BeSiAsP (space group Cc) / r2SCAN / elastic stiffness C44: 85.2 GPa / elastic stiffness C55: 85.3 GPa / elastic stiffness C66: 52.9 GPa / elastic stiffness C15: 0.0 GPa / elastic stiffness C25: 0.0 GPa / elastic stiffness C35: -1.1 GPa
full-Heusler Fe2NbAl (space group Fm-3m) / r2SCAN / elastic stiffness C11: 424 GPa / elastic stiffness C12: 129 GPa / elastic stiffness C44: 149 GPa
Mg2IrSn2 (space group C2/m) / r2SCAN (remark: elastically unstable) / elastic stiffness C44: -2.1 GPa / elastic stiffness C55: 33.1 GPa / elastic stiffness C66: 28.9 GPa / elastic stiffness C15: -3.3 GPa / elastic stiffness C25: -2.1 GPa / elastic stiffness C35: -7.7 GPa
CoSb2S2O4F12 (space group P-1) / r2SCAN+U+rVV10 / elastic stiffness C11: 38.2 GPa / elastic stiffness C12: 15.0 GPa / elastic stiffness C13: 12.1 GPa / elastic stiffness C22: 31.5 GPa / elastic stiffness C23: 17.0 GPa / elastic stiffness C33: 20.3 GPa
C9H24Ga2N2 (space group P2/c) / r2SCAN+rVV10 / elastic stiffness C44: 6.7 GPa / elastic stiffness C55: 6.6 GPa / elastic stiffness C66: 4.6 GPa / elastic stiffness C15: 1.3 GPa / elastic stiffness C25: -0.7 GPa / elastic stiffness C35: -1.0 GPa
C24H30N4O6P2 (space group P-1) / r2SCAN+rVV10 / elastic stiffness C11: 20.2 GPa / elastic stiffness C12: 16.8 GPa / elastic stiffness C13: 18.4 GPa / elastic stiffness C22: 36.1 GPa / elastic stiffness C23: 14.7 GPa / elastic stiffness C33: 30.4 GPa
Ta3RhAl2C (space group Fd-3m) / r2SCAN / elastic stiffness C11: 444 GPa / elastic stiffness C12: 130 GPa / elastic stiffness C44: 160 GPa
AuInZrTe3 (space group P21/m) / r2SCAN+rVV10 / elastic stiffness C46: -0.5 GPa
MgGaAlTe2Se2 (space group C2) / r2SCAN+rVV10 / elastic stiffness C44: 29.7 GPa / elastic stiffness C55: 15.2 GPa / elastic stiffness C66: 27.9 GPa / elastic stiffness C15: -1.9 GPa / elastic stiffness C25: -0.5 GPa / elastic stiffness C35: 1.3 GPa
CaBiO2Cl (space group P21/m) / r2SCAN / elastic stiffness C44: 46.0 GPa / elastic stiffness C55: 21.8 GPa / elastic stiffness C66: 12.8 GPa / elastic stiffness C15: -3.7 GPa / elastic stiffness C25: -10.8 GPa / elastic stiffness C35: -8.1 GPa
Sr3Zn3Ga (space group C2/m) / r2SCAN / elastic stiffness C44: 20.4 GPa / elastic stiffness C55: 13.4 GPa / elastic stiffness C66: 20.8 GPa / elastic stiffness C15: -0.7 GPa / elastic stiffness C25: 2.5 GPa / elastic stiffness C35: 3.7 GPa
CsFe2P5O16 (space group Pc) / r2SCAN+U / elastic stiffness C11: 92.8 GPa / elastic stiffness C12: 30.4 GPa / elastic stiffness C13: 28.1 GPa / elastic stiffness C22: 111 GPa / elastic stiffness C23: 23.8 GPa / elastic stiffness C33: 105 GPa